Calculated properties

1. CrFe2Rh [I-4m2]: r2SCAN logarithmic volume derivative of the magnetic moment 0.87, bulk modulus B 162 GPa
2. Ba2GeTe2Se2 [P21/m]: HSE06 calculated band gap 1.55 eV
3. (Ga0.875Rh0.125)2Se3 [Cc], statistically disordered mixed crystal: r2SCAN volume 25.1 A^3/atom
4. In3Ga2AlSb6 [P2], neutral Al-on-Ga antisite, 24-atom cell: TM calculated widest band gap in the vicinity of the Fermi level 0.297 eV, calculated gap between the highest occupied and lowest unoccupied levels 0.297 eV
5. NbRh5Ge [P4/mmm]: r2SCAN modulus of rigidity 112 GPa, E 291 GPa, Poisson's ratio ν 0.29, calculated density 10.8 g/cm3, bulk modulus B 233 GPa, universal elastic anisotropy index 0.36
6. Rb2LiAsO4 [Cmc21], p-type carriers: HSE06+SOC (remark: The holes are so heavy that they may hop rather than move in bands, which the calculation assumes) Seebeck coefficient α for a doping density of 1e+18/cm³ at 600 K 799 μV/K, Seebeck coefficient α for a doping density of 1e+19/cm³ at 600 K 601 μV/K, Seebeck coefficient α for a doping density of 1e+20/cm³ at 600 K 403 μV/K, Seebeck coefficient α for a doping density of 1e+21/cm³ at 600 K 205 μV/K
7. TaNiTe2 [P21/c]: r2SCAN+rVV10 Vzz(Ni) 1.86 ×10²¹ V/m², ηQ(Ni) 0.46, Ni quadrupolar coupling magnitude 7.29 MHz, Ni NQR frequency ν_NQR (highest line) 3.77 MHz, Vzz(Ta) 17.4 ×10²¹ V/m², ηQ(Ta) 0.18
8. BaPbZnO2Br2 [Cm]: SevenNet-l3i5 (machine-learned potential) minimum optical phonon frequency ω_min at the Γ point (imaginary modes negative) 39.05 cm^-1
9. LuScTi4Co6 [I4/mmm], at 7.5 GPa: LDA (VWN) net magnetization 0.00 Bohr magnetons per atom
10. Ti6Nb2VZn3 [Cmmm], -2.4% biaxial strain in the (001) plane: PBEsol minimum optical phonon frequency ω_min at the Γ point (imaginary modes negative) 49.32 cm^-1
11. Sr4AsBiO [I4mm], on the lattice of Sr4SbBiO: r2SCAN minimum optical phonon frequency ω_min at the Γ point (imaginary modes negative) 58.69 cm^-1, one-third of the trace of the high-frequency dielectric tensor 7.389, directionally averaged long-wavelength refractive index 2.718
12. BiSc2RuO8 [Cmmm]: r2SCAN Vzz(Bi) 34.5 ×10²¹ V/m², ηQ(Bi) 0.24, Bi quadrupolar coupling magnitude 352 MHz, Bi NQR frequency ν_NQR (highest line) 58.4 MHz, Vzz(Sc) -1.44 ×10²¹ V/m², ηQ(Sc) 0.87